Simulation summary

Q: What does r2SCAN+rVV10 give for ScPSe2S2 [P-1]?
A: The in-plane electron effective mass is 0.75 m_e, the density of states effective mass for electrons is 1.7 m_e, the conduction-band effective DOS at room temperature is 5.8e+19 per cm³, the E_CB2 − E_CB1 is 0.55 eV, the hole eff. mass is 1.6 m_e and the mh* (∥ layers) is 1.4 m_e.